{"formula": "IrNiSn4", "sg": "P4/mmm", "xc": "HSE", "unit cell volume [Å³]": 123.2, "number of formula units Z": 1}
{"formula": "2H-LiNbS2", "sg": "P63/mmc", "xc": "GGA-PBE", "volume of the unit cell (8 atoms) [Å³]": 127.4}
{"formula": "TiNb2C", "sg": "P63/mmc", "xc": "PET-OMat-S (machine-learned potential)", "unit cell volume [Å³]": 123.0, "number of formula units Z": 2}
{"formula": "Cs8Mg3Zn9Te16", "sg": "P2", "xc": "r²SCAN", "cell volume (36 atoms) [Å³]": 1292}